Simulation summary

[r2SCAN meta-GGA] cubic Fr₂B₁₂H₁₂ (Fm3̄): mean net atomic charge of Fr from Bader analysis = 0.90 e, mean net atomic charge of B from Bader analysis = 0.50 e, mean net atomic charge of H from Bader analysis = -0.65 e
[r2SCAN meta-GGA] monoclinic PdIr₃Ge₄ (Pm): mean net atomic charge of Ir from Bader analysis = -0.65 e, mean net atomic charge of Pd from Bader analysis = -0.30 e, mean net atomic charge of Ge from Bader analysis = 0.56 e
[r2SCAN+rVV10] orthorhombic YBa₂TlS₅ (Cmc2₁): mean net atomic charge of Tl from Bader analysis = 0.90 e, mean net atomic charge of Ba from Bader analysis = 1.49 e, mean net atomic charge of Y from Bader analysis = 2.02 e, mean net atomic charge of S from Bader analysis = -1.18 e
[r2SCAN meta-GGA] tetragonal PtIrRhNi (P4mm): mean net atomic charge of Ni from Bader analysis = 0.36 e, mean net atomic charge of Rh from Bader analysis = 0.15 e, mean net atomic charge of Ir from Bader analysis = -0.18 e, mean net atomic charge of Pt from Bader analysis = -0.33 e
[r2SCAN meta-GGA] trigonal MnY₆Ge₂S₁₄ (P3): mean net atomic charge of Y from Bader analysis = 2.05 e, mean net atomic charge of Mn from Bader analysis = 1.22 e, mean net atomic charge of Ge from Bader analysis = 1.44 e, mean net atomic charge of S from Bader analysis = -1.17 e
[r2SCAN+rVV10] monoclinic C₆H₁₇Ag₂N₃O₅S₂ (P2₁): mean net atomic charge of Ag from Bader analysis = 0.39 e, mean net atomic charge of C from Bader analysis = 0.67 e, mean net atomic charge of O from Bader analysis = -1.28 e, mean net atomic charge of N from Bader analysis = -1.17 e, mean net atomic charge of H from Bader analysis = 0.35 e, mean net atomic charge of S from Bader analysis = -0.42 e
[r2SCAN meta-GGA] Z-phase NbCrN: mean net atomic charge of Cr from Bader analysis = 0.14 e, mean net atomic charge of Nb from Bader analysis = 1.58 e, mean net atomic charge of N from Bader analysis = -1.73 e
[r2SCAN meta-GGA] rhombohedral Al₈GdEu₃ (R3m): mean net atomic charge of Eu from Bader analysis = 1.05 e, mean net atomic charge of Gd from Bader analysis = 1.21 e, mean net atomic charge of Al from Bader analysis = -0.54 e
[r2SCAN meta-GGA] monoclinic barium magnesium pyrophosphate (P2₁/c): mean net atomic charge of Ba from Bader analysis = 1.70 e, mean net atomic charge of Mg from Bader analysis = 1.78 e, mean net atomic charge of P from Bader analysis = 3.88 e, mean net atomic charge of O from Bader analysis = -1.60 e
[r2SCAN meta-GGA] orthorhombic HfKCsO₃ (Cmcm): mean net atomic charge of Cs from Bader analysis = 0.83 e, mean net atomic charge of K from Bader analysis = 0.83 e, mean net atomic charge of Hf from Bader analysis = 2.54 e, mean net atomic charge of O from Bader analysis = -1.40 e
[r2SCAN+rVV10] BiAlBr6 (P-1): mean net atomic charge of Bi from Bader analysis = 1.51 e, mean net atomic charge of Al from Bader analysis = 2.36 e, mean net atomic charge of Br from Bader analysis = -0.64 e
[r2SCAN meta-GGA] orthorhombic Zn₃IrSr₄ (Pmm2): mean net atomic charge of Sr from Bader analysis = 1.24 e, mean net atomic charge of Ir from Bader analysis = -1.97 e, mean net atomic charge of Zn from Bader analysis = -1.00 e
[r2SCAN meta-GGA] BaRuSn3 (I4mm): mean net atomic charge of Ba from Bader analysis = 1.23 e, mean net atomic charge of Ru from Bader analysis = -0.87 e, mean net atomic charge of Sn from Bader analysis = -0.12 e
[r2SCAN meta-GGA] orthorhombic EuK₂F₅ (Pnma): mean net atomic charge of K from Bader analysis = 0.89 e, mean net atomic charge of Eu from Bader analysis = 2.28 e, mean net atomic charge of F from Bader analysis = -0.81 e
[r2SCAN+U] tetragonal Ni₂O₅S (I4₁/amd): mean net atomic charge of Ni from Bader analysis = 1.38 e, mean net atomic charge of S from Bader analysis = 4.12 e, mean net atomic charge of O from Bader analysis = -1.38 e
[r2SCAN+rVV10] La3Bi2Sb (Immm): mean net atomic charge of La from Bader analysis = 1.57 e, mean net atomic charge of Bi from Bader analysis = -1.54 e, mean net atomic charge of Sb from Bader analysis = -1.63 e
[r2SCAN+rVV10] orthorhombic Ta₃SiTe₆ (Pnma): mean net atomic charge of Ta from Bader analysis = 1.20 e, mean net atomic charge of Si from Bader analysis = -0.08 e, mean net atomic charge of Te from Bader analysis = -0.59 e
[r2SCAN+U] monoclinic BaCrAs₂O₈ (C2/m): mean net atomic charge of Ba from Bader analysis = 1.71 e, mean net atomic charge of Cr from Bader analysis = 2.17 e, mean net atomic charge of As from Bader analysis = 2.83 e, mean net atomic charge of O from Bader analysis = -1.19 e
[r2SCAN meta-GGA] triclinic KEuSe₂O₈ (P1̄): mean net atomic charge of K from Bader analysis = 0.90 e, mean net atomic charge of Eu from Bader analysis = 2.25 e, mean net atomic charge of Se from Bader analysis = 3.00 e, mean net atomic charge of O from Bader analysis = -1.14 e
[r2SCAN+U] monoclinic CoCaO₃ (C2/c): mean net atomic charge of Ca from Bader analysis = 1.62 e, mean net atomic charge of Co from Bader analysis = 1.74 e, mean net atomic charge of O from Bader analysis = -1.12 e
[r2SCAN+U] tetragonal CeLaLi₂F₈ (I4̄): mean net atomic charge of Li from Bader analysis = 0.92 e, mean net atomic charge of La from Bader analysis = 2.38 e, mean net atomic charge of Ce from Bader analysis = 2.37 e, mean net atomic charge of F from Bader analysis = -0.82 e
[r2SCAN+rVV10] trigonal Bi₄GeS₇ (P3̄m1): mean net atomic charge of Bi from Bader analysis = 1.31 e, mean net atomic charge of Ge from Bader analysis = 0.91 e, mean net atomic charge of S from Bader analysis = -0.88 e
[r2SCAN meta-GGA] RbAg2ZnF5 (Immm): mean net atomic charge of Rb from Bader analysis = 0.90 e, mean net atomic charge of Ag from Bader analysis = 0.77 e, mean net atomic charge of Zn from Bader analysis = 1.50 e, mean net atomic charge of F from Bader analysis = -0.79 e
[r2SCAN meta-GGA] monoclinic HfGaAcO₅ (C2/c): mean net atomic charge of Ga from Bader analysis = 1.91 e, mean net atomic charge of Ac from Bader analysis = 2.34 e, mean net atomic charge of Hf from Bader analysis = 2.72 e, mean net atomic charge of O from Bader analysis = -1.39 e
[r2SCAN+rVV10] tetragonal URb₂Te₄ (I4/mmm): mean net atomic charge of Rb from Bader analysis = 0.82 e, mean net atomic charge of U from Bader analysis = 1.69 e, mean net atomic charge of Te from Bader analysis = -0.84 e
[r2SCAN meta-GGA] monoclinic Y₂Na₂B₂TeO₁₀ (P2₁/c): mean net atomic charge of Na from Bader analysis = 0.89 e, mean net atomic charge of Y from Bader analysis = 2.30 e, mean net atomic charge of B from Bader analysis = 2.41 e, mean net atomic charge of Te from Bader analysis = 3.43 e, mean net atomic charge of O from Bader analysis = -1.46 e
[r2SCAN meta-GGA] hexagonal CuKSe (P6₃/mmc): mean net atomic charge of K from Bader analysis = 0.78 e, mean net atomic charge of Cu from Bader analysis = 0.21 e, mean net atomic charge of Se from Bader analysis = -1.00 e
[r2SCAN meta-GGA] monoclinic CuIr₃ (C2/m): mean net atomic charge of Ir from Bader analysis = -0.12 e, mean net atomic charge of Cu from Bader analysis = 0.36 e
[r2SCAN meta-GGA] MnPdPtO6 (P-31c): mean net atomic charge of Mn from Bader analysis = 1.98 e, mean net atomic charge of Pd from Bader analysis = 1.54 e, mean net atomic charge of Pt from Bader analysis = 1.73 e, mean net atomic charge of O from Bader analysis = -0.88 e
[r2SCAN+U] monoclinic PuAg₂K₃Br₉ (C2/m): mean net atomic charge of K from Bader analysis = 0.89 e, mean net atomic charge of Ag from Bader analysis = 0.58 e, mean net atomic charge of Pu from Bader analysis = 2.01 e, mean net atomic charge of Br from Bader analysis = -0.65 e
[r2SCAN meta-GGA] tetragonal Co₂YGe₂ (P4/nmm): mean net atomic charge of Y from Bader analysis = 1.74 e, mean net atomic charge of Co from Bader analysis = -0.41 e, mean net atomic charge of Ge from Bader analysis = -0.46 e
[r2SCAN+rVV10] cubic GdLiK₂Cl₆ (Fm3̄m): mean net atomic charge of K from Bader analysis = 0.90 e, mean net atomic charge of Li from Bader analysis = 0.91 e, mean net atomic charge of Gd from Bader analysis = 2.07 e, mean net atomic charge of Cl from Bader analysis = -0.80 e